1. La3SrSbSe4 (space group #146): r²SCAN unit cell volume (hexagonal axes) 2400 Å³, number of formula units Z 9
2. Cu4Hf3SiGe (space group #174): r²SCAN unit cell volume 136.1 Å³, number of atoms in the cell 9
3. CdBa2O3 (space group #71): PBEsol unit cell volume 213.5 Å³, number of atoms in the cell 12
4. SnIn3Mg12 (space group #123): r²SCAN unit cell volume 355.4 Å³, number of formula units Z 1
5. PdRaP (space group #14): r²SCAN unit cell volume (12 atoms) 318.6 Å³
6. MnBC5O5Cl2 (space group #43): r2SCAN+U+rVV10 unit cell volume (112 atoms) 1820 Å³
7. GaPdHf (space group #189): r²SCAN unit cell volume (9 atoms) 153.6 Å³
8. fcc antimony: PBE unit cell volume (4 atoms) 112.2 Å³
9. ZnAu4Hf (space group #12): r²SCAN unit cell volume (Z = 2) 209.5 Å³, volume per atom 17.46 Å³
10. CoGeMoSe6 (space group #186): r2SCAN+rVV10 unit cell volume 375.1 Å³, number of atoms in the cell 18, volume per atom 20.84 Å³
11. PdV5TiTa (space group #71): PBEsol unit cell volume 224.6 Å³, number of formula units Z 2, volume per atom 14.04 Å³
12. rock-salt calcium selenide: PBE unit cell volume (Z = 4) 212.0 Å³
13. Ti3PdAl2 (space group Cmmm): r²SCAN unit cell volume (Z = 2) 191.3 Å³
14. AuAgScCa (space group #216): r²SCAN unit cell volume (16 atoms) 342.7 Å³
15. CaRh2O4 (space group Pnma): r2SCAN0 unit cell volume (28 atoms) 296.8 Å³
16. Mg4KAs3 (space group #166): MS2 unit cell volume (hexagonal axes) 600.1 Å³, number of formula units Z 3